compound	symmetry	method	volumetric mass density [g/cc]	E_compound − E_competing phases [meV/atom]	cohesive energy (E_coh) [eV/atom]	density of states at the Fermi energy [per eV per atom]
Th-Pu-Al compound Th₂PuAl₂	P4/mbm	PBE	9.34	132	4.70	2.29